Q: What does DFT-r2SCAN give for Sr2Ag2CoO2Se2 (#139)?
A: The average volume per atom is 18.2 A^3/atom.

Q: What does r2SCAN+rVV10 give for Sr2La4Sb3O2 (#139)?
A: The Sr 4d partial density of states at the Fermi level per eV per Sr atom is 0.044, the La 5d partial density of states at the Fermi level per eV per La atom is 0.54, the La 4f partial density of states at the Fermi level per eV per La atom is 0.062, the Sb 5s partial density of states at the Fermi level per eV per Sb atom is 0.001, the Sb 5p partial density of states at the Fermi level per eV per Sb atom is 0.027 and the O 2p partial density of states at the Fermi level per eV per O atom is 0.018.

Task: estimate the r2SCAN+U result for CuMnFe4O8 (F-43m).
Answer: magnetic moment on the copper atom -0.48 Bohr magnetons, magnetic moment on the manganese atom -3.91 Bohr magnetons and magnetic moment on the iron atom 3.97 Bohr magnetons

Q: What does r2SCAN+U give for dipotassium manganate (K2MnO4) (#62)?
A: The ΔE_hull is 0.0 meV per atom and the density is 2.86 g cm⁻³.
Experiment gives it a density of 2.8 g/cm³ (296 K).

Task: estimate the DFT-r2SCAN result for Ba3Ti2O7 (Fmm2).
Answer: rate of change of the band gap with pressure -59.1 meV/GPa, theoretical ∂Eg/∂(ln V) 5.88 eV, theoretical direct-gap volume deformation potential aV 8.30 eV and hydrostatic bulk modulus 99.5 GPa

Q: What does DFT-r2SCAN give for CoNi2Cu2 (#164)?
A: The ρ × λ (worst axis) is 9.84 ×10⁻¹⁶ Ω m² and the transport spin polarisation is 39 %.

Q: What does DFT-r2SCAN give for Pd4CuAu (#123)?
A: The real part of the dielectric constant at a wavelength of 633 nm is -12 and the dielectric loss factor ε″ at 633 nm wavelength is 17.

Task: estimate the r2SCAN+rVV10 result for NaLiZn2Br6 (#15).
Answer: E_f -1.29 eV atom⁻¹

Task: estimate the DFT-r2SCAN result for Sr2Rh3Pt (#166).
Answer: CIE 1976 lightness 84, CIELAB red-green coordinate a* -1, yellowness (b*) 11 and chroma (C*ab) 11

Task: estimate the r2SCAN+U+rVV10 result for Tl2Mn3F8 (#12) (remark: the magnetic order is undecided).
Answer: magnetization M 1.15 μB per atom

Task: estimate the DFT-PBEsol result for Fe3Co3Pt2 (Fmmm).
Answer: E_f -0.08 eV atom⁻¹

Q: What does DFT-PBEsol give for La2NiPtPd4B (I4mm)?
A: The E_f is -0.68 eV atom⁻¹.

Task: estimate the HSE06+SOC result for electrons in ordered In0.5Al0.5Se (#15).
Answer: Seebeck coefficient at 300 K and a carrier concentration of 1e+18 cm⁻³ -332 μV/K, Seebeck coefficient at 300 K and a carrier concentration of 1e+19 cm⁻³ -152 μV/K and Seebeck coefficient at 300 K and a carrier concentration of 1e+20 cm⁻³ -46 μV/K

Q: What does r2SCAN+rVV10 give for CdCN2 (11-20)/MgCl2 (0001)?
A: The work of separation per unit area is 0.24 J m⁻², the shortest nearest-neighbour distance across the interface is 3.02 Å and the dipole-induced potential shift at the interface is 0.47 eV.

Task: estimate the HISS result for Nb3In (#123).
Answer: elastic tensor component C33 221.5 GPa, elastic tensor component C44 69.59 GPa, VRH Poisson's ratio 0.311, polycrystalline longitudinal sound velocity 5.413 km s⁻¹, vt (polycrystal) 2.835 km s⁻¹ and θD from the mean sound velocity 356.3 K

Q: What does r2SCAN+rVV10 give for cubic HfO2 (110)/Lu2O3 (110)?
A: The work of separation per unit area is 3.48 J m⁻², the shortest nearest-neighbour distance across the interface is 2.06 Å and the dipole-induced potential shift at the interface is 0.95 eV.

Q: What does r2SCAN+rVV10 give for Li(O2)4 (R-3m)?
A: The magnetisation μ0M is 0.33 T and the DOS spin polarization at EF is -100 %.

Q: What does r2SCAN+U shifted to the HSE06 gap give for Mn3CrSn2(PO4)6 (#1)?
A: The theoretical E_onset − Eg is 0.01 eV, the optical absorption edge at 10 μm⁻¹ (direct transitions only) is 1.69 eV and the ideal PCE at 0.5 μm absorber thickness (direct transitions only) is 20.7 %.

Q: What does DFT-r2SCAN give for Ca2GaGe3 (#8)?
A: The bare intraband plasma frequency ħω_p is 3.98 eV, the unscreened plasma energy (minimum over polarisation directions) is 3.63 eV, the lowest plasmon excitation energy is 14.28 eV, the solar absorptance of an opaque sample is 43 %, the visible light transmittance of a 10 nm film is 21 % and the hyperbolic window width is 0.00 eV.

Q: What does rigid-ion Morse (force field) give for NiCoO2 (R-3m) (+3.6% biaxial strain in the (0001) plane)?
A: The average volume per atom is 14.1 A^3/atom.

Task: estimate the r2SCAN+rVV10 result for CaY5Te6 (#12).
Answer: C44 52.7 GPa, C55 53.3 GPa, C66 32.7 GPa, C15 -28.1 GPa, C25 28.7 GPa and C35 -0.4 GPa

Task: estimate the r2SCAN+U result for LaCrWO6 (#163).
Answer: occupation n_5d per W atom 2.9, centre of gravity of the occupied W 5d states with respect to the top of the valence band -5.29 eV, occupation n_2p per O atom 4.9 and centre of gravity of the occupied O 2p states with respect to the top of the valence band -3.32 eV

Task: estimate the DFT-r2SCAN result for Sc2Pt4GaSi (#38).
Answer: DOS at EF with SOC 0.26 per eV per atom

Task: estimate the r2SCAN+rVV10 with HSE06 band edges result for the point defect V_{O} in Te2SO7 (#31) (2a site (0, 0.06, 0.91), most favorable growth conditions for the defect) (remark: further charges may be stable; The perfect crystal gains by a distortion that a defect or a carrier set off in another calculation, so it is probably unstable at 0 K, and these numbers are for the undistorted form).
Answer: defect formation energy ΔHD,q (q = +2, EF = EV) -2.26 eV, defect formation energy ΔHD,q (q = +1, EF = EV) -0.24 eV and defect formation energy ΔHD,q (q = 0, EF = EV) 1.19 eV